{"compound": "Ra2BiTaO6", "space_group": "C2/m", "method": "DFT-r2SCAN", "energy above hull [meV/atom]": 0.0, "cohesive energy [eV/atom]": 5.73, "density [g/cm³]": 9.54, "formation energy with spin-orbit coupling [eV/atom]": -2.657}
{"compound": "Ba₂Cu₂P₂Te₂O₁₃", "space_group": "C2/c, #15", "method": "r2SCAN+U", "energy above hull [meV/atom]": 0.0, "density [g/cm³]": 5.23, "formation energy with spin-orbit coupling [eV/atom]": -2.131}
{"compound": "CaCuGe2O6", "space_group": "P21/c", "method": "r2SCAN+U", "energy above hull [meV/atom]": 26, "density [g/cm³]": 4.87}
{"compound": "SnSeS", "space_group": "P63mc", "method": "r2SCAN+rVV10", "energy above hull [meV/atom]": 13, "cohesive energy [eV/atom]": 3.55, "density [g/cm³]": 5.17, "formation energy with spin-orbit coupling [eV/atom]": -0.464}
{"compound": "Rb4K2SbAs", "space_group": "P-6m2", "method": "r2SCAN+rVV10", "energy above hull [meV/atom]": 6, "cohesive energy [eV/atom]": 1.87, "density [g/cm³]": 3.00, "formation energy with spin-orbit coupling [eV/atom]": -0.488}
{"compound": "C₇H₁₃Cl₃HgN₂", "space_group": "Cc, #9", "method": "r2SCAN+rVV10", "energy above hull [meV/atom]": 170, "cohesive energy [eV/atom]": 4.07, "density [g/cm³]": 2.37, "formation energy with spin-orbit coupling [eV/atom]": -0.274}
{"compound": "ordered Mg₀.₅Zn₀.₅Se", "space_group": "Pmn2₁, #31", "method": "r2SCAN+rVV10", "energy above hull [meV/atom]": 25, "cohesive energy [eV/atom]": 3.35, "density [g/cm³]": 4.25}
{"compound": "CsNaPdAs₂", "space_group": "Cmcm, #63", "method": "r2SCAN+rVV10", "energy above hull [meV/atom]": 1, "cohesive energy [eV/atom]": 3.10, "density [g/cm³]": 5.14}
{"compound": "FeGe₂O₄", "space_group": "P4₁22, #91", "method": "r2SCAN+U", "energy above hull [meV/atom]": 238, "density [g/cm³]": 5.28}
{"compound": "KCl₂", "space_group": "C2/m, #12", "method": "r2SCAN+rVV10", "energy above hull [meV/atom]": 23, "cohesive energy [eV/atom]": 2.78, "density [g/cm³]": 1.97}
{"compound": "CaLaCuTe₃", "space_group": "Cmcm, #63", "method": "r2SCAN+rVV10", "energy above hull [meV/atom]": 75, "cohesive energy [eV/atom]": 4.40, "density [g/cm³]": 5.73, "formation energy with spin-orbit coupling [eV/atom]": -1.380}
{"compound": "Ba₃GaAs₃", "space_group": "Pnma, #62", "method": "r2SCAN+rVV10", "energy above hull [meV/atom]": 0.0, "cohesive energy [eV/atom]": 3.94, "density [g/cm³]": 5.17, "measured": "Ba3GaAs3 (orthorhombic): density = 5.17 g/cm³ (200 K, calculated from X-ray cell)"}